DFT results

At the r2SCAN level, In2CrS4 (Imma, no. 74) shows a total magnetic moment per atom of 0.00 μB/atom. According to r2SCAN+rVV10, CuAmCl6 (C2/m, no. 12) has a total magnetic moment per atom of 0.50 μB/atom. According to PBEsol, LiAl7O2N6 (P2/m, no. 10) has a total magnetic moment per atom of 0.00 μB/atom. According to r2SCAN, Tl3Cr2HfSe6 (C2/m, no. 12) has a total magnetic moment per atom of 0.58 μB/atom. At the r2SCAN+rVV10 level, 2H-vanadium(IV) sulfide shows a total magnetic moment per atom of 0.00 μB/atom. According to r2SCAN+U+rVV10, C2H9CoNO7P2 (P-1) has a total magnetic moment per atom of 0.00 μB/atom. At the r2SCAN+rVV10 level, C12H8CoN10 (C2/m, no. 12) shows a total magnetic moment per atom of 0.03 μB/atom. At the r2SCAN level, Ba4AuGa (C2/c, no. 15) shows a total magnetic moment per atom of 0.02 μB/atom. At the r2SCAN level, PdCu4Cd4In (R3m) shows a total magnetic moment per atom of 0.00 μB/atom. According to r2SCAN, Fe5Co (Cmmm) has a total magnetic moment per atom of 2.51 μB/atom. According to r2SCAN, BaMnSc2S5 (Pnnm) has a total magnetic moment per atom of 0.00 μB/atom. At the r2SCAN level, MnNi12Sb3 (P4/mmm, no. 123) shows a total magnetic moment per atom of 0.41 μB/atom.